Within r2SCAN, La2YPd2AgIn3 in Amm2 is found to have an ε″ (interband, 3 eV) of 12 and an ε″ (interband, 5 eV) of 6.3. Within r2SCAN, CrTi₂Ge₂ in P4/mbm, no. 127 is found to have an ε″ (interband, 0.5 eV) of 31, an ε″ (interband, 0.75 eV) of 30, an ε″ (interband, 1 eV) of 27, an ε″ (interband, 1.25 eV) of 28, an ε″ (interband, 1.5 eV) of 22 and an ε″ (interband, 2 eV) of 24. VNi9In2 in P4/mmm was studied in r2SCAN, where its ε″ (interband, 3 eV) equals 12 and its ε″ (interband, 5 eV) equals 6.3. Within r2SCAN, Pt₃ZrSc₂ in Cmmm, no. 65 is found to have an ε″ (interband, 0.5 eV) of 50, an ε″ (interband, 0.75 eV) of 19, an ε″ (interband, 1 eV) of 12, an ε″ (interband, 1.25 eV) of 13, an ε″ (interband, 1.5 eV) of 11 and an ε″ (interband, 2 eV) of 7.5. Within r2SCAN, MoNb₃ in P4/mmm, no. 123 is found to have an ε″ (interband, 0.5 eV) of 48, an ε″ (interband, 0.75 eV) of 19, an ε″ (interband, 1 eV) of 16, an ε″ (interband, 1.25 eV) of 20, an ε″ (interband, 1.5 eV) of 22 and an ε″ (interband, 2 eV) of 23. Al₂ZnAg in R3̄m, no. 166 was studied in r2SCAN, where its ε″ (interband, 0.5 eV) equals 157, its ε″ (interband, 0.75 eV) equals 93, its ε″ (interband, 1 eV) equals 50, its ε″ (interband, 1.25 eV) equals 36, its ε″ (interband, 1.5 eV) equals 27 and its ε″ (interband, 2 eV) equals 25. Within r2SCAN, CuPt₃Rh₂ in P4/mmm, no. 123 is found to have an ε″ (interband, 0.5 eV) of 213, an ε″ (interband, 0.75 eV) of 128, an ε″ (interband, 1 eV) of 67, an ε″ (interband, 1.25 eV) of 46, an ε″ (interband, 1.5 eV) of 34 and an ε″ (interband, 2 eV) of 24. La4HfAs5 in I4 was studied in r2SCAN+rVV10, where its ε″ (interband, 3 eV) equals 10 and its ε″ (interband, 5 eV) equals 8.7. Within r2SCAN, Ti₆C₂ON₃ in C2/m, no. 12 is found to have an ε″ (interband, 0.5 eV) of 49, an ε″ (interband, 0.75 eV) of 61, an ε″ (interband, 1 eV) of 51, an ε″ (interband, 1.25 eV) of 26, an ε″ (interband, 1.5 eV) of 14 and an ε″ (interband, 2 eV) of 6.0. Within r2SCAN, Ag₂Mg₄Ca in P4₂/mnm, no. 136 is found to have an ε″ (interband, 3 eV) of 3.8 and an ε″ (interband, 5 eV) of 2.2. VPa₃Ba₄O₁₂ in Im3̄m, no. 229 was studied in r2SCAN, where its ε″ (interband, 3 eV) equals 0.61 and its ε″ (interband, 5 eV) equals 1.3. Within r2SCAN, Ga₄Cu₂Hf₃ in C2/m, no. 12 is found to have an ε″ (interband, 0.5 eV) of 39, an ε″ (interband, 0.75 eV) of 28, an ε″ (interband, 1 eV) of 25, an ε″ (interband, 1.25 eV) of 22, an ε″ (interband, 1.5 eV) of 22 and an ε″ (interband, 2 eV) of 18. SnAl₃In₂Ba₅ in P6̄m2, no. 187 was studied in r2SCAN, where its ε″ (interband, 3 eV) equals 16 and its ε″ (interband, 5 eV) equals 4.1. Within r2SCAN, CuLaSrSi₃ in Fmmm, no. 69 is found to have an ε″ (interband, 3 eV) of 15 and an ε″ (interband, 5 eV) of 8.8. PtZrSi in Pnma, no. 62 was studied in r2SCAN, where its ε″ (interband, 3 eV) equals 15 and its ε″ (interband, 5 eV) equals 9.8. Within r2SCAN, SnCu₂Zr₂ in Cmmm, no. 65 is found to have an ε″ (interband, 3 eV) of 13 and an ε″ (interband, 5 eV) of 9.0. Within r2SCAN, Sn₃Ru₂ in Pcca, no. 54 is found to have an ε″ (interband, 0.5 eV) of 0.15, an ε″ (interband, 0.75 eV) of 0.48, an ε″ (interband, 1 eV) of 4.5, an ε″ (interband, 1.25 eV) of 24, an ε″ (interband, 1.5 eV) of 27 and an ε″ (interband, 2 eV) of 21. W₂TaTi in F4̄3m, no. 216 was studied in r2SCAN, where its ε″ (interband, 0.5 eV) equals 62, its ε″ (interband, 0.75 eV) equals 17, its ε″ (interband, 1 eV) equals 11, its ε″ (interband, 1.25 eV) equals 9.6, its ε″ (interband, 1.5 eV) equals 11 and its ε″ (interband, 2 eV) equals 19. Within r2SCAN+rVV10, SnTiS₃ in P2₁/m, no. 11 is found to have an ε″ (interband, 3 eV) of 9.3 and an ε″ (interband, 5 eV) of 11. Within r2SCAN, Mo₃Ta₂ in P4/mmm, no. 123 is found to have an ε″ (interband, 0.5 eV) of 44, an ε″ (interband, 0.75 eV) of 32, an ε″ (interband, 1 eV) of 29, an ε″ (interband, 1.25 eV) of 33, an ε″ (interband, 1.5 eV) of 27 and an ε″ (interband, 2 eV) of 20. CuRhCoGe in F4̄3m, no. 216 was studied in r2SCAN, where its ε″ (interband, 3 eV) equals 8.8 and its ε″ (interband, 5 eV) equals 8.8. Within r2SCAN, VNi2Ir8 in C2/m is found to have an ε″ (interband, 0.5 eV) of 221, an ε″ (interband, 0.75 eV) of 133, an ε″ (interband, 1 eV) of 96, an ε″ (interband, 1.25 eV) of 75, an ε″ (interband, 1.5 eV) of 60 and an ε″ (interband, 2 eV) of 40. Within r2SCAN, Mg6Zn5 in C2/m is found to have an ε″ (interband, 0.5 eV) of 136, an ε″ (interband, 0.75 eV) of 93, an ε″ (interband, 1 eV) of 70, an ε″ (interband, 1.25 eV) of 48, an ε″ (interband, 1.5 eV) of 32 and an ε″ (interband, 2 eV) of 18. Within r2SCAN+rVV10, Zr2TaSe6 in C2/m is found to have an ε″ (interband, 0.5 eV) of 3.5, an ε″ (interband, 0.75 eV) of 1.1, an ε″ (interband, 1 eV) of 1.3, an ε″ (interband, 1.25 eV) of 5.5, an ε″ (interband, 1.5 eV) of 7.9 and an ε″ (interband, 2 eV) of 15. Within r2SCAN, Yb3Co2H12 in P-3m1 is found to have an ε″ (interband, 0.5 eV) of 19, an ε″ (interband, 0.75 eV) of 10, an ε″ (interband, 1 eV) of 6.2, an ε″ (interband, 1.25 eV) of 5.1, an ε″ (interband, 1.5 eV) of 3.2 and an ε″ (interband, 2 eV) of 1.0. Hf3Pd2Si3 in Cmcm was studied in r2SCAN, where its ε″ (interband, 3 eV) equals 14 and its ε″ (interband, 5 eV) equals 9.7. PtCa₃Ba in I4mm, no. 107 was studied in r2SCAN+rVV10, where its ε″ (interband, 0.5 eV) equals 50, its ε″ (interband, 0.75 eV) equals 50, its ε″ (interband, 1 eV) equals 37, its ε″ (interband, 1.25 eV) equals 27, its ε″ (interband, 1.5 eV) equals 15 and its ε″ (interband, 2 eV) equals 7.3. Within r2SCAN, BaPt2Si2 in C2/c is found to have an ε″ (interband, 3 eV) of 9.9 and an ε″ (interband, 5 eV) of 6.4. Within r2SCAN, La3Pt4P4 in Immm is found to have an ε″ (interband, 0.5 eV) of 34, an ε″ (interband, 0.75 eV) of 26, an ε″ (interband, 1 eV) of 27, an ε″ (interband, 1.25 eV) of 19, an ε″ (interband, 1.5 eV) of 17 and an ε″ (interband, 2 eV) of 13. Within r2SCAN, IrLu₂Li in Fm3̄m, no. 225 is found to have an ε″ (interband, 3 eV) of 10 and an ε″ (interband, 5 eV) of 10. AlCr₂B₆ in P6/mmm, no. 191 was studied in r2SCAN, where its ε″ (interband, 3 eV) equals 12 and its ε″ (interband, 5 eV) equals 8.5. InRu₂NiSc₄ in R3̄m, no. 166 was studied in r2SCAN, where its ε″ (interband, 3 eV) equals 14 and its ε″ (interband, 5 eV) equals 9.5.